Simulation summary

Within r²SCAN, tetragonal SrGa₃Ge (No. 107) is found to have a ρ_calc of 5.71 g cm⁻³, an E_hull (compound itself excluded from the hull) of 44 meV/atom, a crystal binding energy relative to isolated atoms of 3.25 eV per atom and a Fermi-level density of states of 0.23 per eV per atom.
orthorhombic V₂SiO₅ (No. 70) was studied in r2SCAN+U, where its ρ_calc equals 3.88 g cm⁻³ and its E_hull (compound itself excluded from the hull) equals -12 meV/atom.
Within r²SCAN, tetragonal LiMnO₂ (lithium manganese dioxide) (No. 88) is found to have a ρ_calc of 4.29 g cm⁻³ and a crystal binding energy relative to isolated atoms of 4.79 eV per atom. When LiMnO2 (orthorhombic, Pmmn) is measured, the density is 4.2 g/cm³.
cubic BPO₄ (boron orthophosphate) (No. 220) was studied in r²SCAN, where its ρ_calc equals 2.65 g cm⁻³, its E_hull (compound itself excluded from the hull) equals 50 meV/atom and its crystal binding energy relative to isolated atoms equals 5.92 eV per atom. In the lab, BPO4 (tetragonal, I-4) shows a density of 2.804 g/cm³ (X-ray density, grown by chemical transport).
Within r2SCAN+rVV10, orthorhombic RbKAuSb (No. 59) is found to have a ρ_calc of 5.30 g cm⁻³, an E_hull (compound itself excluded from the hull) of 6 meV/atom and a crystal binding energy relative to isolated atoms of 2.67 eV per atom.
Within r2SCAN+rVV10, ZnAl2Se4 (I-4) is found to have a ρ_calc of 4.35 g cm⁻³, an E_hull (compound itself excluded from the hull) of -28 meV/atom and a crystal binding energy relative to isolated atoms of 3.83 eV per atom. Experiment gives it a density of 4.37 g/cm³ (direct experimental density, not x-ray).
Within r2SCAN+U, rhombohedral MgFeO₃ (No. 146) is found to have a ρ_calc of 4.28 g cm⁻³ and an E_hull (compound itself excluded from the hull) of 94 meV/atom.
Within r²SCAN, cubic Sr₂MgCoO₆ (No. 225) is found to have a ρ_calc of 5.16 g cm⁻³, a crystal binding energy relative to isolated atoms of 4.88 eV per atom and a Fermi-level density of states of 0.49 per eV per atom.
monoclinic sodium metathioantimonite was studied in r²SCAN, where its ρ_calc equals 3.56 g cm⁻³, its E_hull (compound itself excluded from the hull) equals -58 meV/atom and its crystal binding energy relative to isolated atoms equals 3.19 eV per atom. As measured, NaSbS2 (β, NaCl type, high-temperature modification, Fm-3m) has a density of 3.54 g/cm³ (directly measured, not X-ray density).
Within r²SCAN, orthorhombic Sc₂HfSe₄ (No. 65) is found to have a ρ_calc of 6.16 g cm⁻³, an E_hull (compound itself excluded from the hull) of 20 meV/atom, a crystal binding energy relative to isolated atoms of 5.27 eV per atom and a Fermi-level density of states of 0.47 per eV per atom.
monoclinic NaSc₂O₃(OH) (No. 11) was studied in r²SCAN, where its ρ_calc equals 3.35 g cm⁻³ and its crystal binding energy relative to isolated atoms equals 5.79 eV per atom.
LiSn (P2/m) was studied in PBE, where its ρ_calc equals 5.00 g cm⁻³, its E_hull (compound itself excluded from the hull) equals -36 meV/atom, its crystal binding energy relative to isolated atoms equals 2.72 eV per atom and its Fermi-level density of states equals 0.29 per eV per atom.
Within r²SCAN, orthorhombic KBiMo₂O₈ (No. 23) is found to have a ρ_calc of 4.83 g cm⁻³ and a crystal binding energy relative to isolated atoms of 5.15 eV per atom.
ZnSe (zinc monoselenide) was studied in r2SCAN+rVV10, where its ρ_calc equals 5.34 g cm⁻³, its E_hull (compound itself excluded from the hull) equals -494 meV/atom and its crystal binding energy relative to isolated atoms equals 3.02 eV per atom. Experimentally, it has a density of 5.26 g/cm³ (cubic) and a cohesive energy of 2.58 eV per atom.
CsGaCl4 (I-4) was studied in r2SCAN+rVV10, where its ρ_calc equals 3.25 g cm⁻³, its E_hull (compound itself excluded from the hull) equals -75 meV/atom and its crystal binding energy relative to isolated atoms equals 3.36 eV per atom.
Within r²SCAN, monoclinic Cu₂NiSnS₄ (CNTS) (No. 5) is found to have a ρ_calc of 4.71 g cm⁻³, an E_hull (compound itself excluded from the hull) of 18 meV/atom, a crystal binding energy relative to isolated atoms of 3.88 eV per atom and a Fermi-level density of states of 0.11 per eV per atom.
hexagonal CeCo₃Si₂ (No. 191) was studied in PBE, where its ρ_calc equals 7.39 g cm⁻³, its E_hull (compound itself excluded from the hull) equals 22 meV/atom, its crystal binding energy relative to isolated atoms equals 5.40 eV per atom and its Fermi-level density of states equals 0.71 per eV per atom.
Within r²SCAN, cubic Ru₂ZrSi (No. 225) is found to have a ρ_calc of 9.06 g cm⁻³ and a crystal binding energy relative to isolated atoms of 6.53 eV per atom.
Within r2SCAN+rVV10, Tl2AgBSe4 (P-1) is found to have a ρ_calc of 7.09 g cm⁻³ and a crystal binding energy relative to isolated atoms of 3.38 eV per atom.
hexagonal diamond elemental silicon was studied in PBEsol, where its ρ_calc equals 2.325 g cm⁻³, its mean NN distance equals 2.349 angstrom, its lattice parameter a equals 3.827 angstrom, its lattice constant c equals 6.326 angstrom and its average nearest-neighbor distance at the 4-coordinate Si site equals 2.353 angstrom. Experiment gives it a = 3.8, c = 6.28 Å (Si(IV), hexagonal hP4, 293 K, metastable phase). Experiment gives Si (Fd-3m) a density of 2.34 g/cm³ (approximate).
tetragonal LiNi₂N (No. 127) was studied in r²SCAN, where its ρ_calc equals 4.59 g cm⁻³, its E_hull (compound itself excluded from the hull) equals 58 meV/atom, its crystal binding energy relative to isolated atoms equals 4.09 eV per atom and its Fermi-level density of states equals 0.42 per eV per atom.
Within PBE, cubic Ba₂IrAu (No. 225) is found to have a ρ_calc of 9.49 g cm⁻³, an E_hull (compound itself excluded from the hull) of 128 meV/atom, a crystal binding energy relative to isolated atoms of 3.81 eV per atom and a Fermi-level density of states of 0.17 per eV per atom.
Within r²SCAN, monoclinic Pb₂CoWO₆ (lead cobalt tungstate) (No. 12) is found to have a ρ_calc of 9.87 g cm⁻³, an E_hull (compound itself excluded from the hull) of 48 meV/atom and a crystal binding energy relative to isolated atoms of 5.23 eV per atom.
Within r²SCAN, trigonal Rb₂Al₂Sb₂O₇ (No. 164) is found to have a ρ_calc of 4.10 g cm⁻³, an E_hull (compound itself excluded from the hull) of -51 meV/atom and a crystal binding energy relative to isolated atoms of 4.92 eV per atom.